First-principles data

| formula | symmetry | theory | result | experiment |
|---|---|---|---|---|
| Ba3InSb3 | C2/m | BEEF-vdW | mass density 5.03 g/cm³ | - |
| K1 Lu1 O4 Sn1 | No. 26 | r2SCAN+rVV10 | mass density 6.98 g/cm³; formation energy with respect to competing phases -1 meV per atom; cohesive energy 5.55 eV/atom | - |
| As1 Sb1 Se1 Te2 | No. 160 | r2SCAN+D4 | mass density 6.13 g/cm³; formation energy with respect to competing phases 33 meV per atom | - |
| Al1 O3 V1 | No. 148 | r2SCAN+U | mass density 4.48 g/cm³; formation energy with respect to competing phases 19 meV per atom | - |
| Ag1 Cr1 Cs1 Te2 | No. 66 | r2SCAN+rVV10 | mass density 5.80 g/cm³; cohesive energy 3.15 eV/atom | - |
| B1 N2 Na3 | No. 136 | r2SCAN | mass density 2.17 g/cm³; formation energy with respect to competing phases 26 meV per atom; cohesive energy 3.79 eV/atom | B1 N2 Na3 (monoclinic, P21/c): density = 2.1 g/cm³ |
| Ba2 I1 P1 | No. 166 | PBEsol | mass density 4.634 g/cm³; avg. NN distance r_NN 3.283 angstrom; cell parameter a 4.676 angstrom; lattice parameter c 24.56 angstrom; mean distance between the barium site and the 3 closest atoms 3.163 angstrom | density = 4.48 g/cm³ (anti-α-NaFeO2 type), a = 4.68, c = 24.69 Å (anti-α-NaFeO2 type) |
| 2H-LiNbSe2 | P63/mmc | r2SCAN | mass density 5.84 g/cm³; cohesive energy 4.47 eV/atom | - |
| Cl6 Li3 Mo1 | No. 160 | r2SCAN+D4 | mass density 2.48 g/cm³; formation energy with respect to competing phases 62 meV per atom | - |
| Mg1 S2 Zr1 | No. 194 | PBE | mass density 4.18 g/cm³; formation energy with respect to competing phases 70 meV per atom; cohesive energy 4.94 eV/atom | - |
| silver telluride | No. 229 | PBE | mass density 2.07 g/cm³; formation energy with respect to competing phases 157 meV per atom; cohesive energy 2.39 eV/atom | Ag2Te (P21/c): density = 8.32 g/cm³, cohesive energy = 2.82 eV per atom (heats of formation) |
| Bi2UO6 | P-3m1 | r2SCAN+rVV10 | mass density 10.10 g/cm³; formation energy with respect to competing phases 47 meV per atom; cohesive energy 5.36 eV/atom | - |
| Hg1 Sr2 | No. 139 | r2SCAN | mass density 5.32 g/cm³; cohesive energy 1.73 eV/atom | - |
| O8 Sb2 Sr3 | No. 166 | r2SCAN | mass density 5.14 g/cm³; cohesive energy 4.87 eV/atom | - |
| Bi2 Br9 Rb3 | No. 1 | r2SCAN+rVV10 | mass density 4.26 g/cm³; formation energy with respect to competing phases 36 meV per atom; cohesive energy 2.83 eV/atom | Bi2 Br9 Rb3 (phase not stated): density = 4.51 g/cm³ (single crystal) |
| LiClO4 | I-4 | r2SCAN | mass density 1.94 g/cm³; formation energy with respect to competing phases 73 meV per atom; cohesive energy 3.01 eV/atom | LiClO4 (orthorhombic, Pnma): density = 2.428 g/cm³ |
| BeB2C2 | Pbcm | r2SCAN | mass density 2.32 g/cm³; cohesive energy 6.40 eV/atom; total DOS at the Fermi energy 0.02 per eV per atom | - |
| Ba1 Pd5 | No. 191 | BEEF-vdW | mass density 9.04 g/cm³; total DOS at the Fermi energy 1.03 per eV per atom | density = 9.66 g/cm³ (CaCu5 type, X-ray density, X-ray powder diffraction) |
| lithium cyanamide | No. 139 | r2SCAN | mass density 1.89 g/cm³; formation energy with respect to competing phases 50 meV per atom; cohesive energy 4.78 eV/atom | Li2CN2 (tetragonal, I4/mmm): density = 1.51 g/cm³ |
| Al3 Ir1 Ni1 Rh1 | No. 99 | PBEsol | mass density 9.426 g/cm³; avg. NN distance r_NN 2.535 angstrom; cell parameter a 2.956 angstrom; lattice parameter c 8.764 angstrom; mean distance between the rhodium site and the 14 closest atoms 2.734 angstrom | - |
| indium dibromide | No. 88 | r2SCAN+rVV10 | mass density 4.42 g/cm³; formation energy with respect to competing phases 35 meV per atom; cohesive energy 2.76 eV/atom | InBr2 (orthorhombic, Pnna): density = 4.22 g/cm³ (298 K) |
| rubidium iodide | No. 194 | r2SCAN+rVV10 | mass density 2.88 g/cm³; cohesive energy 2.76 eV/atom | RbI (Fm-3m): density = 3.6 g/cm³, cohesive energy = 515 kJ/mol, or 2.67 eV per atom (heats of formation) |
| ZrOF2·3H2O | No. 63 | r2SCAN+rVV10 | mass density 2.75 g/cm³; formation energy with respect to competing phases 55 meV per atom; cohesive energy 4.47 eV/atom | - |
| Nb1 S1 Ta1 | No. 129 | r2SCAN+rVV10 | mass density 9.87 g/cm³; formation energy with respect to competing phases 90 meV per atom; cohesive energy 6.77 eV/atom; total DOS at the Fermi energy 0.63 per eV per atom | - |